[r²SCAN+rVV10] BaInSb (Pnma, no. 62): elastic constant (C11) = 49.4 GPa, elastic constant (C12) = 20.5 GPa, elastic constant (C13) = 18.4 GPa, elastic constant (C22) = 60.2 GPa, elastic constant (C23) = 26.4 GPa, elastic constant (C33) = 55.7 GPa
[DFT (r2SCAN)] Ca2GeN2 (Cmce, no. 64): elastic constant (C11) = 154 GPa, elastic constant (C12) = 49.3 GPa, elastic constant (C13) = 45.5 GPa, elastic constant (C22) = 179 GPa, elastic constant (C23) = 44.6 GPa, elastic constant (C33) = 155 GPa
[DFT (r2SCAN)] MoSBr (F-43m, no. 216): elastic constant (C11) = 95.6 GPa, elastic constant (C12) = 39.8 GPa, elastic constant (C44) = 43.9 GPa
[DFT (r2SCAN)] Ti3Te2Se2 (C2/m, no. 12): elastic constant (C46) = 1.7 GPa
[r²SCAN+rVV10] AsP (P2/m, no. 10): elastic constant (C46) = 3.5 GPa
[r²SCAN+rVV10] Ti2Se9 (P-1, no. 2): elastic constant (C45) = 3.7 GPa, elastic constant (C46) = 3.9 GPa, elastic constant (C56) = 6.2 GPa
[DFT (r2SCAN)] Ir2PdZn9 (P4/mmm): elastic constant (C11) = 192 GPa, elastic constant (C12) = 134 GPa, elastic constant (C13) = 132 GPa, elastic constant (C33) = 194 GPa, elastic constant (C44) = 75.7 GPa, elastic constant (C66) = 79.2 GPa
[r²SCAN+rVV10] Sr3BiAs (Pmmn): elastic constant (C44) = 19.3 GPa, elastic constant (C55) = 29.2 GPa, elastic constant (C66) = 22.1 GPa
[r²SCAN+rVV10] Cu2ZnSnTe2Se2 (C2): elastic constant (C11) = 93.6 GPa, elastic constant (C12) = 50.4 GPa, elastic constant (C13) = 38.2 GPa, elastic constant (C22) = 80.6 GPa, elastic constant (C23) = 49.9 GPa, elastic constant (C33) = 92.6 GPa
[DFT (r2SCAN)] SrYMg6 (Amm2, no. 38): elastic constant (C44) = 11.4 GPa, elastic constant (C55) = 16.4 GPa, elastic constant (C66) = 21.5 GPa
[DFT (r2SCAN)] ZrNb3Ga2C2 (P3m1, no. 156): elastic constant (C11) = 313 GPa, elastic constant (C12) = 98.6 GPa, elastic constant (C13) = 120 GPa, elastic constant (C33) = 279 GPa, elastic constant (C44) = 125 GPa, elastic constant (C14) = -1.0 GPa
[DFT (r2SCAN)] BeZnSi2As4 (I-4, no. 82): elastic constant (C11) = 133 GPa, elastic constant (C12) = 52.1 GPa, elastic constant (C13) = 54.4 GPa, elastic constant (C33) = 134 GPa, elastic constant (C44) = 70.0 GPa, elastic constant (C66) = 68.2 GPa
[DFT (r2SCAN)] SrLaNi2Ge4 (Amm2, no. 38): elastic constant (C11) = 163 GPa, elastic constant (C12) = 45.3 GPa, elastic constant (C13) = 71.6 GPa, elastic constant (C22) = 135 GPa, elastic constant (C23) = 60.2 GPa, elastic constant (C33) = 153 GPa
[r²SCAN+rVV10] BaGa4Se7 (Pc, no. 7): elastic constant (C44) = 7.9 GPa, elastic constant (C55) = 21.5 GPa, elastic constant (C66) = 18.8 GPa, elastic constant (C15) = 0.0 GPa, elastic constant (C25) = 0.5 GPa, elastic constant (C35) = -0.1 GPa
[r²SCAN+rVV10] PrAgSb2 (P4/nmm, no. 129): elastic constant (C11) = 126 GPa, elastic constant (C12) = 59.6 GPa, elastic constant (C13) = 48.8 GPa, elastic constant (C33) = 89.5 GPa, elastic constant (C44) = 33.4 GPa, elastic constant (C66) = 54.0 GPa
[DFT (r2SCAN)] ordered CuIn0.5Al0.5Se1.5S0.5 (P1, no. 1): elastic constant (C44) = 38.6 GPa, elastic constant (C55) = 39.3 GPa, elastic constant (C66) = 37.9 GPa, elastic constant (C14) = 0.2 GPa, elastic constant (C15) = -0.5 GPa, elastic constant (C16) = -0.3 GPa
[DFT (r2SCAN)] NdMo6Se8 (R-3): elastic constant (C11) = 108 GPa, elastic constant (C12) = 47.4 GPa, elastic constant (C13) = 51.4 GPa, elastic constant (C33) = 203 GPa, elastic constant (C44) = 42.8 GPa, elastic constant (C14) = 6.7 GPa
[DFT (r2SCAN)] Li2CuO2 (Immm): elastic constant (C11) = 297 GPa, elastic constant (C12) = 32.1 GPa, elastic constant (C13) = 73.3 GPa, elastic constant (C22) = 135 GPa, elastic constant (C23) = 57.6 GPa, elastic constant (C33) = 193 GPa
[DFT (r2SCAN)] VRu5Ga4 (P4/mmm, no. 123): elastic constant (C11) = 371 GPa, elastic constant (C12) = 177 GPa, elastic constant (C13) = 170 GPa, elastic constant (C33) = 361 GPa, elastic constant (C44) = 117 GPa, elastic constant (C66) = 129 GPa
[r²SCAN+rVV10] BiIn3S6 (P2_1/m, no. 11): elastic constant (C11) = 95.9 GPa, elastic constant (C12) = 30.6 GPa, elastic constant (C13) = 29.0 GPa, elastic constant (C22) = 111 GPa, elastic constant (C23) = 24.0 GPa, elastic constant (C33) = 49.8 GPa
[DFT (r2SCAN)] Sr4Zn2GaSi5 (P-6m2): elastic constant (C11) = 117 GPa, elastic constant (C12) = 46.2 GPa, elastic constant (C13) = 19.0 GPa, elastic constant (C33) = 100 GPa, elastic constant (C44) = 37.1 GPa
[r²SCAN+rVV10] Y3ZrSb4 (Cmmm, no. 65): elastic constant (C11) = 130 GPa, elastic constant (C12) = 19.7 GPa, elastic constant (C13) = 71.9 GPa, elastic constant (C22) = 182 GPa, elastic constant (C23) = 19.3 GPa, elastic constant (C33) = 130 GPa
[r²SCAN+rVV10] Ba3Ni (Cmmm, no. 65) (remark: elastically unstable): elastic constant (C44) = -7.5 GPa, elastic constant (C55) = 4.8 GPa, elastic constant (C66) = 11.9 GPa
[DFT (r2SCAN)] Sc3AsTe2 (C2/c, no. 15): elastic constant (C11) = 121 GPa, elastic constant (C12) = 38.4 GPa, elastic constant (C13) = 50.0 GPa, elastic constant (C22) = 131 GPa, elastic constant (C23) = 51.9 GPa, elastic constant (C33) = 114 GPa
[r²SCAN+rVV10 and r²SCAN] Ag2CuVTe4 (P-42m, no. 111): elastic constant (C11) = 44.7 GPa, elastic constant (C12) = 15.1 GPa, elastic constant (C13) = 17.0 GPa, elastic constant (C33) = 49.1 GPa, elastic constant (C44) = 11.4 GPa, elastic constant (C66) = 7.1 GPa
[r²SCAN+U] FeV4O12 (P1, no. 1): elastic constant (C24) = 0.0 GPa, elastic constant (C25) = 0.4 GPa, elastic constant (C26) = 9.5 GPa, elastic constant (C34) = 8.2 GPa, elastic constant (C35) = 2.9 GPa, elastic constant (C36) = 1.6 GPa
[DFT (r2SCAN)] Sc4IrGa3 (Pmm2): elastic constant (C11) = 92.6 GPa, elastic constant (C12) = 84.3 GPa, elastic constant (C13) = 66.7 GPa, elastic constant (C22) = 154 GPa, elastic constant (C23) = 60.0 GPa, elastic constant (C33) = 179 GPa
[r²SCAN+rVV10] La4MnSe7 (Cm, no. 8): elastic constant (C11) = 86.6 GPa, elastic constant (C12) = 41.9 GPa, elastic constant (C13) = 47.4 GPa, elastic constant (C22) = 115 GPa, elastic constant (C23) = 37.5 GPa, elastic constant (C33) = 70.6 GPa
[DFT (r2SCAN)] SrLaNi2Sb2 (P-3m1, no. 164): elastic constant (C11) = 131 GPa, elastic constant (C12) = 78.2 GPa, elastic constant (C13) = 38.6 GPa, elastic constant (C33) = 97.3 GPa, elastic constant (C44) = 35.6 GPa, elastic constant (C14) = -3.2 GPa
[DFT (r2SCAN)] Y3Mg3Cu2Ag (P-62m, no. 189): elastic constant (C11) = 85.4 GPa, elastic constant (C12) = 45.4 GPa, elastic constant (C13) = 56.7 GPa, elastic constant (C33) = 74.2 GPa, elastic constant (C44) = 35.2 GPa
[DFT (r2SCAN)] Ca2Pt6B (Fm-3m, no. 225): elastic constant (C11) = 231 GPa, elastic constant (C12) = 140 GPa, elastic constant (C44) = 54.4 GPa
[DFT (r2SCAN)] Sr2IrIn3 (P6_3/mmc, no. 194): elastic constant (C11) = 96.9 GPa, elastic constant (C12) = 34.1 GPa, elastic constant (C13) = 40.4 GPa, elastic constant (C33) = 141 GPa, elastic constant (C44) = 44.1 GPa